When Ag$_2$KO$_4$P [#121] is calculated with HSE06+BSE, the E$_b$ (lowest direct exciton) is 0.705 eV and the real part of the complex refractive index at 589 nm with excitonic effects is 1.891. We ran HSE06+BSE on strontium metatantalate [#162] (in the BaTa$_2$O$_6$ lattice) and found that its E$_b$ (lowest direct exciton) is 1.184 eV, its photon energy of the first optically allowed exciton resonance is 4.348 eV and its real part of the complex refractive index at 589 nm with excitonic effects is 2.137. We ran HSE06+BSE on zirconium molybdate [#164] (P = 4.5 GPa) and found that its E$_b$ (lowest direct exciton) is 0.850 eV, its photon energy of the first optically allowed exciton resonance is 3.713 eV and its real part of the complex refractive index at 589 nm with excitonic effects is 2.351. We ran HSE06+BSE on H$_2$O$_6$P$_2$Zr [#164] ((0001) in-plane biaxial strain of +0.8%) and found that its E$_b$ (lowest direct exciton) is 1.145 eV and its real part of the complex refractive index at 589 nm with excitonic effects is 1.825. We ran HSE06+BSE on a sheet of alpha-ZrI2 [P21/m] (1 layer) and found that its E$_b$ (lowest direct exciton) is 0.506 eV and its photon energy of the first optically allowed exciton resonance is 0.500 eV. When Cs2SiS3 [C2/m] is calculated with HSE06+BSE, the E$_b$ (lowest direct exciton) is 1.295 eV and the real part of the complex refractive index at 589 nm with excitonic effects is 2.015. We ran G0W0+BSE on O$_3$SSi$_2$ [#5] (C2 ordering, 38% unlike pairs) and found that its E$_b$ (lowest direct exciton) is 1.560 eV, its photon energy of the first optically allowed exciton resonance is 6.713 eV and its real part of the complex refractive index at 589 nm with excitonic effects is 1.703. In experiments on unstrained ZrO2 (baddeleyite, P21/c), the refractive index is 2.19 (at 589 nm, single value). We ran G0W0+BSE on monoclinic zirconia [#14] (-3.6% axial strain along [010] at fixed cross-section) and found that its E$_b$ (lowest direct exciton) is 0.531 eV, its photon energy of the first optically allowed exciton resonance is 5.677 eV and its real part of the complex refractive index at 589 nm with excitonic effects is 2.251. We ran HSE06+BSE on NaBrF2 [P63/mmc] and found that its E$_b$ (lowest direct exciton) is 2.680 eV. When F$_2$N$_2$O$_4$Xe [#2] is calculated with HSE06+BSE, the E$_b$ (lowest direct exciton) is 3.078 eV. When CsHSe [#107] is calculated with HSE06+BSE, the E$_b$ (lowest direct exciton) is 1.042 eV and the photon energy of the first optically allowed exciton resonance is 2.494 eV. When CaB2SiO6 [R-3] (+2% biaxial strain in the (11-20) plane, other dimensions held) is calculated with HSE06+BSE, the E$_b$ (lowest direct exciton) is 1.402 eV, the photon energy of the first optically allowed exciton resonance is 6.847 eV and the real part of the complex refractive index at 589 nm with excitonic effects is 1.781.